{"formula": "Ni14PdCu intermetallic", "sg": "No. 38", "xc": "r2SCAN", "volume magnetization μ_0M [T]": 0.68, "Fermi-level spin polarization [%]": -75}
{"formula": "gadolinium plutonium oxide (Gd2PuO6)", "sg": "No. 164", "xc": "r2SCAN", "volume magnetization μ_0M [T]": 1.59}
{"formula": "BaCoPuO6", "sg": "P-31c", "xc": "r2SCAN+U", "volume magnetization μ_0M [T]": 0.086}
{"formula": "nickel gallium germanide (Ni12GaGe3)", "sg": "No. 123", "xc": "r2SCAN", "volume magnetization μ_0M [T]": 0.11, "Fermi-level spin polarization [%]": -72}
{"formula": "lithium cerium zirconium sulfide (LiCeZrS4)", "sg": "No. 74", "xc": "r2SCAN", "volume magnetization μ_0M [T]": 0.066, "Fermi-level spin polarization [%]": 76}
{"formula": "La3NiSn3 intermetallic", "sg": "No. 12", "xc": "r2SCAN", "volume magnetization μ_0M [T]": 0.056, "Fermi-level spin polarization [%]": -24}
{"formula": "lithium protactinium vanadium selenide (Li3Pa3VSe8)", "sg": "No. 166", "xc": "r2SCAN", "volume magnetization μ_0M [T]": 0.22, "Fermi-level spin polarization [%]": 100}
{"formula": "iron tantalum sulfide (FeTa3S6)", "sg": "No. 182", "xc": "r2SCAN", "volume magnetization μ_0M [T]": 0.23, "Fermi-level spin polarization [%]": 13}
{"formula": "Sr3PaPu2N6", "sg": "C2/m", "xc": "r2SCAN", "volume magnetization μ_0M [T]": 0.52, "Fermi-level spin polarization [%]": 100}
{"formula": "CrCo2Ir intermetallic", "sg": "No. 123", "xc": "r2SCAN", "volume magnetization μ_0M [T]": 0.18, "Fermi-level spin polarization [%]": -77}
{"formula": "La5ZnSn2 intermetallic", "sg": "No. 140", "xc": "r2SCAN", "volume magnetization μ_0M [T]": 0.048, "Fermi-level spin polarization [%]": 17}
{"formula": "thallium barium molybdenum bromide (Tl2BaMoBr8)", "sg": "No. 10", "xc": "r2SCAN+U+rVV10", "volume magnetization μ_0M [T]": 0.057, "Fermi-level spin polarization [%]": 90}
{"formula": "strontium lanthanum germanide (SrLaGe)", "sg": "No. 62", "xc": "r2SCAN", "volume magnetization μ_0M [T]": 0.12, "Fermi-level spin polarization [%]": 86}
{"formula": "Sr6RhZn2 intermetallic", "sg": "No. 14", "xc": "r2SCAN", "volume magnetization μ_0M [T]": 0.015, "Fermi-level spin polarization [%]": -8}
{"formula": "TaVCo2", "sg": "P4/mmm", "xc": "r2SCAN", "volume magnetization μ_0M [T]": 0.84, "Fermi-level spin polarization [%]": 61}
{"formula": "CsLiUBr6", "sg": "P-31c", "xc": "r2SCAN+U", "volume magnetization μ_0M [T]": 0.064}